Simulation summary

formula	symmetry	case	theory	result
Sn₃Ag₂La₂	Cmcm	-	r²SCAN	bulk resistivity times mean free path along the axis where the product is largest 93.8 ×10⁻¹⁶ Ω m²
Hg₂Ge₂AsP₃	C2	vanadium substitutional on germanium	r2SCAN with HSE06 band edges	no. of unpaired electrons for defect charge 0 1; no. of unpaired electrons for defect charge -1 2